Calculated properties

- rock-salt YBi in Fm-3m: r2SCAN+rVV10, quasi-harmonic to first order, at constant pressure, with the electrons' part, if any heat capacity at constant pressure at 300 K (r2SCAN) 49.6 J/(mol K)
- tetragonal NbCuSi in P4/nmm: r2SCAN, quasi-harmonic to first order, at constant pressure, with the electrons' part, if any heat capacity at constant pressure at 300 K (r2SCAN) 67.2 J/(mol K)
- La2InTe in R-3m: r2SCAN, quasi-harmonic to first order, at constant pressure, with the electrons' part, if any heat capacity at constant pressure at 300 K (r2SCAN) 100.8 J/(mol K)
- rhombohedral Th3N4 in R-3m: r2SCAN, quasi-harmonic to first order, at constant pressure, with the electrons' part, if any heat capacity at constant pressure at 300 K (r2SCAN) 149.1 J/(mol K); vs lab value: heat capacity 155.9 J/(mol K) (298 K)
- tetragonal YB4 in P4/mbm: r2SCAN, quasi-harmonic to first order, at constant pressure, with the electrons' part, if any heat capacity at constant pressure at 300 K (r2SCAN) 73.0 J/(mol K)
- orthorhombic BaMgF4 in Cmc21: r2SCAN, quasi-harmonic to first order, at constant pressure, with the electrons' part, if any heat capacity at constant pressure at 300 K (r2SCAN) 132.6 J/(mol K)
- V8Ni in I4/mmm: r2SCAN, quasi-harmonic to first order, at constant pressure, with the electrons' part, if any heat capacity at constant pressure at 300 K (r2SCAN) 213.3 J/(mol K)
- orthorhombic Cs4In3AlSi2P8 in P21212: r2SCAN+rVV10, quasi-harmonic to first order, at constant pressure, with the electrons' part, if any heat capacity at constant pressure at 300 K (r2SCAN) 410 J/(mol K)
- orthorhombic MoGe2: r2SCAN, quasi-harmonic to first order, at constant pressure, with the electrons' part, if any heat capacity at constant pressure at 300 K (r2SCAN) 69.9 J/(mol K)
- HfGeO4 in I41/a: r2SCAN, quasi-harmonic to first order, at constant pressure, with the electrons' part, if any heat capacity at constant pressure at 300 K (r2SCAN) 108.0 J/(mol K)
- orthorhombic MgAl2Nb4O10 in Pnnm: r2SCAN, quasi-harmonic to first order, at constant pressure, with the electrons' part, if any heat capacity at constant pressure at 300 K (r2SCAN) 299 J/(mol K)
- cubic ZrNbFe4 in F-43m: r2SCAN, quasi-harmonic to first order, at constant pressure, with the electrons' part, if any heat capacity at constant pressure at 300 K (r2SCAN) 143.4 J/(mol K)